Calculated properties

[PBE] zinc blende aluminum monophosphide: cell volume (Z = 4) = 167.0 Å³
[PBEsol] Mg2CdZn3Se6 (P3m1): unit-cell volume = 295.2 Å³, number of atoms in the cell = 12
[HSE06] tetragonal NbVO5 (P4/nmm): unit-cell volume (Z = 2) = 187.8 Å³
[r²SCAN] MnNiSi (Pnma): unit cell volume = 143.5 Å³, number of atoms in the cell = 12, volume per atom = 11.96 Å³
[r2SCAN+rVV10] cubic Cs2LaIO6 (Fm-3m): conventional cell volume (Z = 4) = 654.0 Å³
[CHGNet 0.3.0 (machine-learned potential)] L10 FePt (P4/mmm) (remark: doubtful: it relaxed to a cell whose proportions differ from the given one's by over 8%): unit cell volume (Z = 1) = 27.90 Å³
[PBEsol] orthorhombic magnesium dioxide (MgO2) (Cmcm): volume of the conventional unit cell (12 atoms) = 122.6 Å³, volume per atom = 10.22 Å³
[revTPSS] CuPt-ordered In0.5Al0.5P: volume of the unit cell (hexagonal axes, 12 atoms) = 276.8 Å³